Within r2SCAN+rVV10, rhombohedral Y4P2Te (#166) is found to have an out-of-plane distance between a layer's outermost nuclei of 10.14 Å, a monolayer strain on release from the crystal of -0.2 %, an interlayer d-spacing of the bulk of 13.32 Å and a minimum interlayer atom–atom distance of 3.84 Å.
monoclinic Zr2NbTe6 (#12) was studied in r2SCAN+rVV10, where its out-of-plane distance between a layer's outermost nuclei equals 3.63 Å, its monolayer strain on release from the crystal equals 0.2 %, its interlayer d-spacing of the bulk equals 7.02 Å and its minimum interlayer atom–atom distance equals 4.05 Å.
Within r2SCAN+rVV10, MnFeTe4 (C2/m) is found to have an out-of-plane distance between a layer's outermost nuclei of 3.21 Å, an interlayer d-spacing of the bulk of 5.88 Å and a minimum interlayer atom–atom distance of 3.64 Å.